Crystal	Symmetry	Method	Remark	Result
defect stannite zinc indium selenide	-	DFT-PBEsol	-	cell volume 372.4 Å³; number of atoms in the cell 14
CsZn2CrBr8	R-3, rhombohedral	r2SCAN+U+rVV10	-	cell volume (hexagonal axes, Z = 3) 1048 Å³; volume per atom 29.10 Å³
Ta2CoNi3	R-3m	EAM (force field)	-	cell volume (hexagonal axes) 229.4 Å³; number of formula units Z 3
Mg2CdZnTe2O2	Pm, monoclinic	DFT-PBEsol	-	cell volume (8 atoms) 157.2 Å³
Ga3N2As	P3m1, trigonal	AM05	-	cell volume 89.72 Å³; number of atoms in the cell 6; volume per atom 14.95 Å³
ZnHgBi2As2	Pm, monoclinic	DFT-PBEsol	-	cell volume (6 atoms) 143.9 Å³
Cd31MnSe32	P-1, triclinic	DFT-r2SCAN	-	cell volume (64 atoms) 1470 Å³
LiMnAs	P4/nmm, tetragonal	DFT-PBE	-	cell volume 89.87 Å³; number of formula units Z 2
BaNaNiF6	C2, monoclinic	MACE-MPA-0 (machine-learned potential)	doubtful	cell volume (18 atoms) 304.8 Å³
GaAl4BP6	Cm	DFT-r2SCAN	-	cell volume 453.2 Å³; number of atoms in the cell 24; volume per atom 18.88 Å³
CoNi2Ge	P4/mmm	DFT-PBEsol	-	cell volume (Z = 1) 43.62 Å³; volume per atom 10.91 Å³
MnCoNiGe	F-43m, cubic	DFT-r2SCAN	-	cell volume 193.3 Å³; number of formula units Z 4